Calculated properties

SG4 gives LaTaO4 [Cmc21] (-1.5% biaxial strain in the (100) plane) a strain-induced change in total energy of 4.482 meV atom⁻¹ and a half-trace of the in-plane stress tensor (compression negative) of -3.293 GPa.